tetragonal gadolinium yttrium nickel phosphide GdYNi2P8 (#139) by PBE+U (remark: another spin order may be lower) → net moment per formula unit 7.48 μB